Simulation summary

At the r²SCAN level, V₆WSi [#200] (remark: metallic, and in good metals electrons carry most of the heat) shows an electronic thermal conductivity by Wiedemann Franz at 300 K (PBEsol) of 11 W/(m K), a bulk over shear modulus of 2.50, a longitudinal sound speed of 6.35 km/s, a transverse sound speed of 3.24 km/s, a mean sound speed of 3.63 km/s, a Debye temperature of 455 K and a minimum lattice thermal conductivity of 1.3 W/(m K).
According to r²SCAN, Rh₇Zn₅B₃ [#51] (remark: metallic, and in good metals electrons carry most of the heat) has an electronic thermal conductivity by Wiedemann Franz at 300 K (PBEsol) of 48 W/(m K), a bulk over shear modulus of 2.44, a longitudinal sound speed of 5.71 km/s, a transverse sound speed of 2.94 km/s, a mean sound speed of 3.29 km/s, a Debye temperature of 427 K and a minimum lattice thermal conductivity of 1.2 W/(m K).
According to r²SCAN, Re₃N [#187] (remark: metallic, and in good metals electrons carry most of the heat) has an electronic thermal conductivity by Wiedemann Franz at 300 K of 51 W/(m K), a bulk over shear modulus of 1.88, a longitudinal sound speed of 6.05 km/s, a transverse sound speed of 3.37 km/s, a mean sound speed of 3.76 km/s, a Debye temperature of 485 K and a minimum lattice thermal conductivity of 1.3 W/(m K).